First-principles data

r2SCAN+rVV10 run on Ag1 As1 S4 Tl2 (space group #15) finished: ρ_calc = 5.78 g/cm3, energy above the lowest-energy combination of other phases = 36 meV per atom, cohesive energy E_c = 3.17 eV per atom
r²SCAN run on shandite-type Ni₃In₂Se₂ finished: ρ_calc = 7.80 g/cm3, energy above the lowest-energy combination of other phases = 27 meV per atom, cohesive energy E_c = 3.76 eV per atom, N(E_F) = 0.53 per eV per atom
r2SCAN+rVV10 run on C2 Cl4 F2 (space group #12) finished: ρ_calc = 2.24 g/cm3, energy above the lowest-energy combination of other phases = 45 meV per atom, cohesive energy E_c = 3.60 eV per atom
r2SCAN+rVV10 run on F4 H3 N1 O1 (space group #1) finished: ρ_calc = 1.96 g/cm3, energy above the lowest-energy combination of other phases = -10 meV per atom, cohesive energy E_c = 3.32 eV per atom
r²SCAN run on Al1 Be3 C2 (space group #194) finished: ρ_calc = 2.60 g/cm3, cohesive energy E_c = 5.27 eV per atom
r2SCAN+rVV10 run on Cs2Hg3PbBi4 (space group P4mm) finished: ρ_calc = 9.17 g/cm3, energy above the lowest-energy combination of other phases = 38 meV per atom, cohesive energy E_c = 1.92 eV per atom, N(E_F) = 0.33 per eV per atom
r2SCAN+rVV10 run on Cs1 Sb1 Se2 (space group #15) finished: ρ_calc = 4.32 g/cm3, energy above the lowest-energy combination of other phases = 36 meV per atom, cohesive energy E_c = 3.06 eV per atom; vs measured: Cs1 Sb1 Se2 (P21/c): density = 4.92 g/cm³ (direct density measurement)
r²SCAN run on Ga3 Y5 (space group #12) finished: ρ_calc = 5.17 g/cm3, energy above the lowest-energy combination of other phases = 17 meV per atom, cohesive energy E_c = 4.24 eV per atom, N(E_F) = 0.70 per eV per atom